Computed values

At the PET-OMat-S (machine-learned potential) level, ZrCu2Si2 (I4/mmm) shows a volume of the conventional unit cell (Z = 2) of 144.7 Å³.